Calculations on Li2AgAl (F-43m) with r2SCAN yield a nearest neighbours (Li–Ag) of 2.72 Å, a nearest neighbours (Li–Al) of 2.72 Å and a nearest neighbours (Li–Li) of 2.72 Å.
Calculations on AgZn4Ga5 (C2/m) with r2SCAN yield a nearest neighbours (Zn–Zn) of 2.64 Å, a nearest neighbours (Ga–Ga) of 2.66 Å, a nearest neighbours (Zn–Ga) of 2.66 Å and a nearest neighbours (Ag–Zn) of 2.67 Å.
Calculations on La2RuPd (Amm2) with r2SCAN yield a nearest neighbours (La–Ru) of 2.35 Å, a nearest neighbours (Ru–Pd) of 2.98 Å and a nearest neighbours (La–Pd) of 2.99 Å.
Calculations on MgFe3Cr8O16 (P-4m2) with r²SCAN+U yield a nearest neighbours (Mg–O) of 1.97 Å, a nearest neighbours (Cr–O) of 1.99 Å and a nearest neighbours (Fe–O) of 2.00 Å.